DFT results

| Crystal | Space group | Functional | Result |
|---|---|---|---|
| BaLaAs2Se6 | P21/c | r2SCAN+rVV10 | 5p orbital population per Ba atom (occupied states) 6.0; centre of gravity of the occupied Ba 5p states with respect to the top of the valence band -12.94 eV; 5d orbital population per La atom (occupied states) 1.8; 4f orbital population per La atom (occupied states) 0.2; centre of gravity of the occupied La 4f states with respect to the top of the valence band -1.66 eV; 4s orbital population per As atom (occupied states) 1.8 |
| Sr8AgN2 | #12 | r2SCAN+rVV10 | 4d orbital population per Ag atom (occupied states) 9.9; silver 4d band centre (filled states only, Fermi level at zero) -5.32 eV; 2p orbital population per N atom (occupied states) 4.9; nitrogen 2p band centre (filled states only, Fermi level at zero) -2.05 eV |